Simulation summary

* Si (110) with a MoSi$_2$ overlayer, with segregated Hf: r2SCAN energy per unit interface area 1.23 J/m^2
* Ta3Ir5 (Cmmm): r2SCAN elastic modulus c$_{44}$ 206 GPa, elastic modulus c$_{55}$ 182 GPa, elastic modulus c$_{66}$ 161 GPa
* cubic quadruple perovskite Mn$_7$CaO$_{12}$: r2SCAN+U electric field gradient V$_{zz}$ at Ca 0.00 ×10²¹ V/m², electric field gradient V$_{zz}$ at O -7.85 ×10²¹ V/m², (V$_{xx}$ − V$_{yy}$)/V$_{zz}$ at the O site 0.58, O NQCC (absolute value) 4.86 MHz, highest O NQR frequency 1.38 MHz
* CaZn7O8 (P3m1): HSE06 calculated band gap E$_g$ 2.82 eV
* Ca3ScAl8 (R3m), (01-12) surface, ending in half a plane of Ca over 6 Al: r2SCAN E$_{vac}$ − E$_F$ 2.45 eV
* BaLiSbICl$_5$ (P1): r2SCAN formation enthalpy -1.76 eV per atom
* LaMnO4 (P21/c), at 600 K: r2SCAN+U lattice thermal conductivity 1.3 W/m-K, isotopically pure lattice thermal conductivity 1.3 W/m-K, phonon thermal conductivity κ$_{ph}$ in grains of size 100 nm 1.3 W/m-K, lattice thermal diffusivity 0.48 mm²/s, constant-volume heat capacity 2.78 MJ/(m³ K), heat-capacity-weighted anharmonic linewidth (% of frequency) 6.7
* As$_2$S$_5$(100) surface (Fdd2), AsS-terminated, with S beneath: r2SCAN+rVV10 outward displacement of the outermost S atoms relative to the slab centre -0.29 Å, outward displacement of the outermost As atoms relative to the slab centre -0.32 Å
* TaNbPt2 (Cmmm): r2SCAN σ$_{abs}$/V for a small spherical nanoparticle in water at λ = 400–700 nm 13 μm²/μm³, σ$_{abs}$/V for a small spherical nanoparticle in water at λ = 700–1350 nm 4.3 μm²/μm³
* Cr4GeC2As (P-6m2): r2SCAN volumetric mass density 6.60 g/cc
* HoSeO$_3$F (P2$_1$/c), at 300 K: r2SCAN lattice thermal conductivity 2.9 W/m-K, isotopically pure lattice thermal conductivity 2.9 W/m-K, phonon thermal conductivity κ$_{ph}$ in grains of size 100 nm 2.2 W/m-K, lattice thermal diffusivity 1.2 mm²/s, constant-volume heat capacity 2.47 MJ/(m³ K), heat-capacity-weighted anharmonic linewidth (% of frequency) 2.2
* SnNaP (P6$_3$mc), mobile electrons: HSE06 + SOC peak thermoelectric power factor per relaxation time at room temperature 14 ×10¹⁰ W/(m K² s), peak thermoelectric power factor per relaxation time at 600 K 39 ×10¹⁰ W/(m K² s), peak thermoelectric power factor per relaxation time at 900 K 65 ×10¹⁰ W/(m K² s)